| compound | symmetry | method | volume of the unit cell (Z = 4) [Å³] |
|---|---|---|---|
| P4 Ru1 | P2₁/c | r2SCAN | 314.4 |